Computed values

Au2Al (Pnma) / r2SCAN / Fermi-level density of states g(EF) in the presence of SOC: 0.21 per eV per atom
Zr2Pt2Zn (P4/mbm) / r2SCAN / Fermi-level density of states g(EF) in the presence of SOC: 0.57 per eV per atom / E_coh (SOC): 5.50 eV atom⁻¹
D024 HfPt3 / r2SCAN / Fermi-level density of states g(EF) in the presence of SOC: 0.08 per eV per atom / E_coh (SOC): 6.49 eV atom⁻¹
KNa2ThF8 (I-4m2) / r2SCAN / Fermi-level density of states g(EF) in the presence of SOC: 0.99 per eV per atom
Ca3IrSn3 (C2/m) / r2SCAN / Fermi-level density of states g(EF) in the presence of SOC: 0.48 per eV per atom
Y4Au3Ga (Pmm2) / r2SCAN / Fermi-level density of states g(EF) in the presence of SOC: 0.64 per eV per atom
Y2Ta4Co3C3 (C2/c) / r2SCAN / Fermi-level density of states g(EF) in the presence of SOC: 0.42 per eV per atom / E_coh (SOC): 6.68 eV atom⁻¹
Hf (P6_3/mmc) / r2SCAN / Fermi-level density of states g(EF) in the presence of SOC: 1.17 per eV per atom / E_coh (SOC): 5.96 eV atom⁻¹; vs experiment: Hf (hexagonal, P63/mmc): cohesive energy = 6.44 eV per atom